DFT results

At the the Bethe-Salpeter equation (on r2SCAN's bands) level, AgF5MoO [#2] shows a BSE binding energy of the lowest singlet exciton of 1.430 eV, a splitting between the lowest singlet and the lowest bright exciton of 542 meV, an energy spacing from the lowest singlet exciton (S1) to the first nondark one of 0.000 meV, a total oscillator strength per unit volume of the lowest-energy bright exciton of 0.15 per nm³, an oscillator strength f of the lowest-energy bright exciton, maximized over light polarization of 0.4 per nm³ and a singlet–triplet energy gap ΔEST of 33.7 meV. At the the Bethe-Salpeter equation (on r2SCAN's bands) level, BaPb2F6 [P-62m] shows a BSE binding energy of the lowest singlet exciton of 0.583 eV, a splitting between the lowest singlet and the lowest bright exciton of 0.000 meV, an energy spacing from the lowest singlet exciton (S1) to the first nondark one of 0.000 meV, a total oscillator strength per unit volume of the lowest-energy bright exciton of 1.92 per nm³ and an oscillator strength f of the lowest-energy bright exciton, maximized over light polarization of 5.8 per nm³. According to the Bethe-Salpeter equation (on r2SCAN's bands), Ba3NiO4 [I4/mmm] has a BSE binding energy of the lowest singlet exciton of 1.529 eV, a splitting between the lowest singlet and the lowest bright exciton of 1120 meV, an energy spacing from the lowest singlet exciton (S1) to the first nondark one of 1120 meV, a total oscillator strength per unit volume of the lowest-energy bright exciton of 0.90 per nm³, an oscillator strength f of the lowest-energy bright exciton, maximized over light polarization of 1.4 per nm³ and a singlet–triplet energy gap ΔEST of 640.6 meV. At the the Bethe-Salpeter equation (on r2SCAN's bands) level, Sm2O2Se [P-3m1] shows a BSE binding energy of the lowest singlet exciton of 0.231 eV and an energy spacing from the lowest singlet exciton (S1) to the first nondark one of 0.000 meV. According to the Bethe-Salpeter equation (on r2SCAN's bands), Ba2NiO5Ti [#123] has a BSE binding energy of the lowest singlet exciton of 0.682 eV, an energy spacing from the lowest singlet exciton (S1) to the first nondark one of 682 meV and a singlet–triplet energy gap ΔEST of 619.8 meV.